According to DFT-HSE06, C on O's site in theta-Al2O3 (C2/m) (site 4i at 0.5 0 0.76) (remark: further charges may be stable) has an emission width at 300 K (hole capture at charge -1) of 0.80 eV.